{"formula": "trigonal magnesium zinc tungsten nitride MgZnW2N4", "sg": "P-3m1", "xc": "r²SCAN", "modulus of rigidity [GPa]": 155, "E [GPa]": 393, "Poisson's coefficient ν": 0.27, "density [g/cm³]": 10.9, "K [GPa]": 283, "universal anisotropy": 0.97}
{"formula": "tetragonal calcium palladium gold nitride Ca2PdAuN", "sg": "P4/mmm", "xc": "r²SCAN", "unscreened Drude plasma frequency ħω_p [eV]": 3.13, "smallest principal Drude plasma energy ħω_p [eV]": 2.15, "position of the lowest plasmon resonance [eV]": 9.46, "αs (opaque sample) [%]": 48, "width of the photon-energy range with hyperbolic dispersion [eV]": 0.83}
{"formula": "hexagonal SrAu3Ag2 intermetallic", "sg": "P6/mmm", "case": "copper incorporated on the gold sublattice, sublattice concentration 1/18", "xc": "PBEsol", "substitutional energy [eV]": 0.43}
{"formula": "orthorhombic CsOH·2H2O", "sg": "Pca21", "case": "calcium incorporated on the cesium sublattice, 4a (0.15, 0.4, 0.39), allowed μi giving the lowest defect ΔHf", "xc": "r2SCAN with HSE06 band edges", "remark": "further charges may be stable", "E_form at the VBM (q = +1) [eV]": -1.79, "E_form at the VBM (q = 0) [eV]": 3.13, "E_form at the VBM (q = -1) [eV]": 10.14}
{"formula": "rhombohedral potassium cobalt sulfide KCoS2", "sg": "R3m", "xc": "PET-OMat-S (machine-learned potential)", "E_f [eV atom⁻¹]": -0.64}
{"formula": "ZnTe(111)A [F-43m]/Bi2GeTe4(0001) [R-3m] interface, coincidence cell 2", "xc": "r2SCAN+rVV10", "interfacial work of separation [J m⁻²]": 0.358, "minimum distance across the interface d_min [Å]": 2.96, "dipole potential step across the interface [eV]": 0.351}
{"formula": "La2BiO2(101) [I4/mmm]/PbSe(110) [Fm-3m] interface", "xc": "r2SCAN+rVV10", "minimum distance across the interface d_min [Å]": 2.37}
{"formula": "monoclinic lithium nickel molybdenum oxide Li2Ni2Mo3O12", "sg": "C2/c", "case": "elements: metals", "xc": "r2SCAN+U", "E_form of the lowest-energy stoichiometric antisite pair [eV]": 0.25}
{"formula": "rhombohedral CaGeO12S3", "sg": "R3c", "case": "300 K", "xc": "r²SCAN", "3rd-order/2nd-order force ratio in percent for thermal displacements with classical statistics": 13}
{"formula": "non-crystalline In40O60", "case": "boron incorporated on the indium site, averaged over sites", "xc": "HSE06", "remark": "this method failed its lab check; a learned potential made the glass; the carrier often lies away from the defect", "charge-state transition level (0/+) referenced to the VBM [eV]": 0.84, "charge-state transition level (0/+) under the CBM [eV]": 1.28}
{"formula": "gamma-InSe", "case": "antimony incorporated on the selenium sublattice, 3a site at (0, 0, 0.28)", "xc": "r2SCAN+rVV10 with HSE06 band edges", "charge-state transition level (-/0) referenced to the VBM [eV]": 0.15, "charge-state transition level (-/0) under the CBM [eV]": 1.00}
{"formula": "tetragonal rubidium sodium rhenium oxide Rb2NaReO4", "sg": "I-4", "xc": "r²SCAN", "number of electrons in occupied 4p states per Rb atom": 6.0, "occupied Rb 4p band centre relative to the VBM [eV]": -11.31, "number of electrons in occupied 5d states per Re atom": 4.4, "occupied Re 5d band centre relative to the VBM [eV]": -4.68, "number of electrons in occupied 2p states per O atom": 5.0, "occupied O 2p band centre relative to the VBM [eV]": -3.92}